Simulation summary

GGA-PBE gives LiBeSi₃N₅ in P2₁ a total magnetic moment of 0.00 μB per formula unit.